LAK predicts that AgTlSnCl$_{3}$F$_{3}$ (P1, No. 1) (remark: doubtful: it includes the strain energy of another functional's geometry) has an excess enthalpy over a mechanical mixture of P312 AgTlSnF$_{6}$ and P312 AgTlSnCl$_{6}$ of -25.01 meV/atom.